Calculated properties

Within r²SCAN, Fe3Co4Al intermetallic (R-3m, #166) is found to have a total magnetic moment of 14.99 μB/formula unit.

Within HSE, barium tetratitanate (BaTi4O9) (P4/n, #85) is found to have a net moment of 0.00 μB/formula unit.